{"formula": "TiP", "sg": "R3m", "xc": "rSCAN", "unit cell volume (hexagonal axes, Z = 6) [Å³]": 185.2, "volume per atom [Å³]": 15.43}